r2SCAN + SOC run on Pd1 Se4 Sn1 (C2/m), conduction electrons (remark: The undoped crystal's own electrons and holes change the coefficient by 10 μV/K or more up to 10¹⁹ per cm³ at 300 K, up to 10²⁰ at 600 K and up to 10²⁰ at 900 K, and the second set's often at heavier doping and lower temperature too. Those values hang on the gap, and on giving electrons and holes the same relaxation time. r2SCAN usually makes a gap too narrow. HSE06 gives these bands a gap of 0.32 eV) finished: thermopower at 600 K for a doping level of 1e+18 cm⁻³ = -24 uV/K, thermopower at 600 K for a doping level of 1e+19 cm⁻³ = -73 uV/K, thermopower at 600 K for a doping level of 1e+20 cm⁻³ = -245 uV/K, thermopower at 600 K for a doping level of 1e+21 cm⁻³ = -132 uV/K
r2SCAN + SOC run on La3 O6 Sn1 (R-3), conduction electrons finished: thermopower at 600 K for a doping level of 1e+18 cm⁻³ = -726 uV/K, thermopower at 600 K for a doping level of 1e+19 cm⁻³ = -528 uV/K, thermopower at 600 K for a doping level of 1e+20 cm⁻³ = -328 uV/K, thermopower at 600 K for a doping level of 1e+21 cm⁻³ = -117 uV/K
HSE06 run on Ag1 Se2 Tb1 (I41md), conduction electrons finished: thermopower at 600 K for a doping level of 1e+18 cm⁻³ = -395 uV/K, thermopower at 600 K for a doping level of 1e+19 cm⁻³ = -209 uV/K, thermopower at 600 K for a doping level of 1e+20 cm⁻³ = -107 uV/K, thermopower at 600 K for a doping level of 1e+21 cm⁻³ = -99 uV/K
HSE06 + SOC run on Ba3As2P (P-62m), electrons finished: thermopower at 600 K for a doping level of 1e+18 cm⁻³ = -489 uV/K, thermopower at 600 K for a doping level of 1e+19 cm⁻³ = -294 uV/K, thermopower at 600 K for a doping level of 1e+20 cm⁻³ = -130 uV/K, thermopower at 600 K for a doping level of 1e+21 cm⁻³ = -46 uV/K